Computed values

Q: What does r2SCAN+rVV10 give for TlCs$_{2}$SbO$_{4}$ [I-4]?
A: The theoretical least direct gap with spin-orbit coupling is 2.95 eV.

Task: estimate the r2SCAN+rVV10 result for the yttrium silver gold sulfide Y$_{2}$AgAuS$_{4}$ [P-6m2].
Answer: theoretical least direct gap with spin-orbit coupling 2.17 eV

Q: What does r²SCAN give for the actinium scandium indium oxide Ac$_{2}$ScInO$_{6}$ [P2$_{1}$/c]?
A: The theoretical least direct gap with spin-orbit coupling is 4.91 eV.

Task: estimate the r²SCAN result for Tl$_{3}$ScP$_{2}$O$_{8}$ [P-3m1].
Answer: theoretical least direct gap with spin-orbit coupling 3.69 eV

Q: What does r2SCAN+rVV10 give for the strontium aluminum telluride SrAl$_{2}$Te$_{4}$ [P4/nbm]?
A: The theoretical least direct gap with spin-orbit coupling is 1.66 eV.

Task: estimate the r²SCAN result for the calcium osmium nitride Ca$_{2}$OsN$_{4}$ [P2$_{1}$].
Answer: theoretical least direct gap with spin-orbit coupling 2.00 eV

Task: estimate the r²SCAN result for the lithium gold carbide LiAuC$_{2}$ [P-6m2].
Answer: theoretical least direct gap with spin-orbit coupling 1.57 eV

Q: What does r2SCAN+rVV10 give for caesium dichloroiodide [R-3m]?
A: The theoretical least direct gap with spin-orbit coupling is 2.78 eV.

Task: estimate the r2SCAN+rVV10 result for HgGaSCl [P3m1].
Answer: theoretical least direct gap with spin-orbit coupling 1.93 eV

Q: What does r2SCAN+rVV10 give for BaI4 [P-1]?
A: The theoretical least direct gap with spin-orbit coupling is 1.63 eV.

Task: estimate the r2SCAN+rVV10 result for SbOF$_{3}$ [P2$_{1}$/c].
Answer: theoretical least direct gap with spin-orbit coupling 3.05 eV

Q: What does r2SCAN+rVV10 give for C13H7Cl2F4Hg2NO2 [P21]?
A: The theoretical least direct gap with spin-orbit coupling is 2.75 eV.